First-principles data

1. amorphous Al2SiO5, electrons trapped by the film itself, mean over sites: HSE (remark: this method missed its lab check; a learned potential made the glass; HSE06 spreads holes too much in silica) vertical transition level (-1 → 0) relative to the valence band maximum 3.57 eV, vertical (Franck–Condon) -1 → 0 transition level below the CBM 2.16 eV, vertical transition level (-2 → -1) relative to the valence band maximum 2.30 eV, vertical (Franck–Condon) -2 → -1 transition level below the CBM 3.41 eV
2. non-crystalline O-Hf-Si (16.7 at.% Hf and 16.7 at.% Si, balance O), Ge_Si defect, site average: HSE (remark: this method missed its lab check; a learned potential made the glass) vertical transition level (-1 → 0) relative to the valence band maximum 2.02 eV, vertical (Franck–Condon) -1 → 0 transition level below the CBM 3.92 eV, vertical transition level (-2 → -1) relative to the valence band maximum 1.51 eV, vertical (Franck–Condon) -2 → -1 transition level below the CBM 4.43 eV
3. amorphous Al3O3N, C on O's site, mean over sites: HSE (remark: this method missed its lab check in oxides; a learned potential made the glass; only 1 of 6 sites gave a value) vertical transition level (0 → -1) relative to the valence band maximum 5.04 eV, vertical (Franck–Condon) 0 → -1 transition level below the CBM -0.38 eV
4. amorphous SiO2, C on O's site, mean over sites: HSE (remark: this method missed its lab check; a learned potential made the glass; HSE06 spreads holes too much in silica) vertical transition level (+2 → +1) relative to the valence band maximum 3.09 eV, vertical (Franck–Condon) +2 → +1 transition level below the CBM 4.40 eV, vertical transition level (+1 → 0) relative to the valence band maximum 4.99 eV, vertical (Franck–Condon) +1 → 0 transition level below the CBM 2.51 eV, vertical transition level (0 → +1) relative to the valence band maximum 0.16 eV, vertical (Franck–Condon) 0 → +1 transition level below the CBM 7.34 eV
5. non-crystalline Si-N-O (40 at.% N and 20 at.% O, balance Si), Br_N defect, site average: HSE (remark: this method missed its lab check in oxides; a learned potential made the glass; only 1 of 6 sites gave a value) vertical transition level (0 → +1) relative to the valence band maximum 0.50 eV, vertical (Franck–Condon) 0 → +1 transition level below the CBM 4.12 eV, vertical transition level (0 → -1) relative to the valence band maximum 5.42 eV, vertical (Franck–Condon) 0 → -1 transition level below the CBM -0.80 eV